According to r2SCAN, cubic Sr<sub>4</sub>MgTi<sub>3</sub>O<sub>12</sub> (Im-3m) has a reflectance (450 nm) of 13 %, a reflectance (550 nm) of 10 %, a reflectance (633 nm) of 7 % and a reflectance (650 nm) of 7 %.
According to r2SCAN, cubic YAgZn<sub>4</sub> (F-43m) has a reflectance (450 nm) of 58 %, a reflectance (550 nm) of 69 %, a reflectance (633 nm) of 68 % and a reflectance (650 nm) of 69 %.
At the r2SCAN level, Sc6MgSb2 (P-62m) shows a reflectance (450 nm) of 39 %, a reflectance (550 nm) of 41 %, a reflectance (633 nm) of 44 % and a reflectance (650 nm) of 46 %.
According to r2SCAN, Ca3Sc2ZrAs6 (C2/m) has a reflectance (450 nm) of 26 %, a reflectance (550 nm) of 38 %, a reflectance (633 nm) of 38 % and a reflectance (650 nm) of 38 %.
According to r2SCAN, tetragonal Sr<sub>5</sub>Pt<sub>2</sub>Au (I4/mcm) has a reflectance (450 nm) of 44 %, a reflectance (550 nm) of 52 %, a reflectance (633 nm) of 58 % and a reflectance (650 nm) of 59 %.
At the r2SCAN level, orthorhombic Lu<sub>2</sub>CoB<sub>6</sub> (Pbam) shows a reflectance (450 nm) of 42 %, a reflectance (550 nm) of 44 %, a reflectance (633 nm) of 45 % and a reflectance (650 nm) of 45 %.
At the r²SCAN+rVV10 level, monoclinic BiIn<sub>2</sub>SbTe<sub>4</sub> (P2/m) shows a reflectance (450 nm) of 74 %, a reflectance (550 nm) of 63 %, a reflectance (633 nm) of 70 % and a reflectance (650 nm) of 71 %.
At the r²SCAN+rVV10 level, orthorhombic Ba<sub>3</sub>Ge<sub>2</sub>Bi<sub>2</sub> (Immm) shows a reflectance (450 nm) of 39 %, a reflectance (550 nm) of 34 %, a reflectance (633 nm) of 35 % and a reflectance (650 nm) of 36 %.